First-principles data

formula  space group  theory  result
SSbScTe$_{2}$  #160  PET-OMat-S+D3(BJ) (machine-learned potential)  unit cell volume (hexagonal axes, Z = 3) 408.8 Å³
Sc2RuIn  P4/mmm  SG4  unit cell volume (4 atoms) 75.70 Å³; volume per atom 18.93 Å³
Mg$_{3}$CuIn$_{2}$ intermetallic  #123  DFT-r2SCAN  conventional cell volume 121.0 Å³; number of atoms in the cell 6; volume per atom 20.16 Å³
YScFe4  F-43m  DFT-PBE  volume of the conventional unit cell (Z = 4) 360.0 Å³; volume per atom 15.00 Å³
Mo7Ir  Pm-3  DFT-PBEsol  unit-cell volume 122.4 Å³; number of formula units Z 1; volume per atom 15.30 Å³
SrO  Pm-3m  DFT-HSE06  conventional cell volume (2 atoms) 30.02 Å³; volume per atom 15.01 Å³
FeScO3  Pnma  r²SCAN+U  unit cell volume 223.2 Å³; number of formula units Z 4
ordered In$_{0.5}$Ga$_{0.5}$P  #156  DFT-PBE  unit-cell volume (4 atoms) 94.46 Å³; volume per atom 23.62 Å³
mercury indium sulfide HgIn$_{2}$S$_{4}$  #227  r²SCAN+rVV10  volume of the conventional unit cell (Z = 8) 1293 Å³
tantalum niobium carbide Ta$_{2}$NbC$_{3}$  #139  DFT-PBEsol  unit cell volume (Z = 2) 132.4 Å³; volume per atom 11.04 Å³
SrCoF4  I4/mcm  PBE+U  conventional cell volume (Z = 4) 357.4 Å³
rubidium lithium nickel fluoride Rb$_{2}$LiNiF$_{6}$  #12  r²SCAN+U  unit-cell volume (Z = 4) 553.6 Å³
O  Cmcm  HSE06+D3  unit cell volume 98.84 Å³; number of atoms in the cell 8
AcBa$_{2}$Br$_{2}$LaO$_{4}$  #38  DFT-r2SCAN  unit-cell volume (20 atoms) 496.0 Å³
Al$_{5}$In$_{2}$P$_{5}$Sb$_{2}$  #160  DFT-PBEsol  unit-cell volume (hexagonal axes) 1017 Å³; number of formula units Z 3
barium cadmium oxide BaCdO$_{2}$  #152  SCAN+rVV10  volume of the unit cell (Z = 3) 233.0 Å³; volume per atom 19.42 Å³
2H-AlN  -  MEAM (force field)  volume of the unit cell 41.76 Å³; number of atoms in the cell 4
lanthanum ruthenium aluminum oxide La$_{2}$RuAlO$_{6}$  #123  CHGNet 0.3.0 (machine-learned potential)  cell volume 119.2 Å³; number of atoms in the cell 10
Li2PdAl  F-43m  DFT-PBEsol  unit cell volume 219.8 Å³; number of atoms in the cell 16; volume per atom 13.74 Å³
titanium beryllium phosphide Ti$_{2}$BeP  #31  DFT-r2SCAN  unit-cell volume 104.6 Å³; number of formula units Z 2; volume per atom 13.07 Å³
CFLaN$_{2}$  #63  DFT-r2SCAN  cell volume V 265.6 Å³; number of atoms in the cell 20
Ag2BiSbSe4  Imma  r²SCAN+rVV10  cell volume V 766.7 Å³; number of atoms in the cell 32; volume per atom 23.96 Å³
yttrium copper silicide YCuSi  #63  PET-OMat-S (machine-learned potential)  cell volume (12 atoms) 222.3 Å³
rock-salt SeY  -  DFT (LDA)  conventional cell volume 181.3 Å³; number of formula units Z 4
CsErZnSe3  Cmcm  rVV10  cell volume 722.9 Å³; number of formula units Z 4
Pt$_{4}$Se$_{8}$Te$_{2}$Zr  #156  rVV10  unit cell volume 354.6 Å³; number of formula units Z 1; volume per atom 23.64 Å³
ScInO  R-3m  DFT-r2SCAN  cell volume V (hexagonal axes, 18 atoms) 317.9 Å³
PSe$_{4}$Th$_{4}$  #12  r²SCAN+rVV10  volume of the conventional unit cell 508.0 Å³; number of formula units Z 2
V$_{7}$Cu intermetallic  #139  PET-OMat-S (machine-learned potential)  unit cell volume (16 atoms) 212.9 Å³
zirconium gallium oxide Zr$_{2}$GaO  #8  DFT-r2SCAN  volume of the conventional unit cell (Z = 2) 127.1 Å³; volume per atom 15.89 Å³
cobalt palladium silicide Co$_{2}$PdSi$_{2}$  #127  DFT-PBEsol  cell volume V (Z = 2) 114.6 Å³; volume per atom 11.46 Å³
orthorhombic GeNi  #62  r²SCAN+rVV10  cell volume 105.2 Å³; number of formula units Z 4; volume per atom 13.15 Å³